Q: What does GGA-PBEsol give for CuV2Si2 (P4/mbm)?
A: The volume of the unit cell is 126.8 Å³ and the number of formula units Z is 2.

Q: What does r2SCAN+rVV10 give for monoclinic BiSbF (P2$_{1}$/c, no. 14)?
A: The unit cell volume is 1780 Å³, the number of formula units Z is 24 and the volume per atom is 24.72 Å³.

Task: estimate the PET-OMAD-S+D3(BJ) (machine-learned potential) result for InSb3S2Te4 (Pm).
Answer: volume of the unit cell (10 atoms) 270.7 Å³

Task: estimate the r²SCAN result for trigonal Zr$_{2}$TiN$_{3}$ (P-3m1, no. 164).
Answer: unit-cell volume (6 atoms) 67.44 Å³

Task: estimate the LDA result for monoclinic SnSi$_{3}$Ge$_{2}$N$_{8}$ (Pm, no. 6).
Answer: conventional cell volume 163.0 Å³, number of formula units Z 1 and volume per atom 11.64 Å³

Task: estimate the vdW-DF2 result for alpha-NaFeO2-type KBiSe$_{2}$.
Answer: volume of the unit cell (hexagonal axes, Z = 3) 398.4 Å³

Q: What does GGA-PBEsol give for Pb4SnSe2Te3 (Imm2)?
A: The cell volume V (Z = 2) is 620.3 Å³ and the volume per atom is 31.02 Å³.

Task: estimate the LDA result for tetragonal Rb$_{2}$SiH$_{5}$F (I4mm, no. 107).
Answer: volume of the unit cell (Z = 2) 244.2 Å³ and volume per atom 13.57 Å³

Q: What does MACE-MPA-0 (machine-learned potential) give for rhombohedral CdNiO$_{2}$ (R-3m, no. 166)?
A: The cell volume (hexagonal axes) is 137.1 Å³ and the number of atoms in the cell is 12.

Task: estimate the HSEsol result for trigonal Cs$_{2}$CuSb (P3$_{1}$21, no. 152).
Answer: cell volume (Z = 3) 479.2 Å³

Task: estimate the HSE06+D3 result for Pb2Sb3O9Br (P-3).
Answer: volume of the conventional unit cell 501.6 Å³, number of atoms in the cell 30 and volume per atom 16.72 Å³

Q: What does GGA-PBEsol give for tetragonal Ga$_{2}$SnTe (I-42d, no. 122)?
A: The conventional cell volume is 473.3 Å³, the number of formula units Z is 4 and the volume per atom is 29.58 Å³.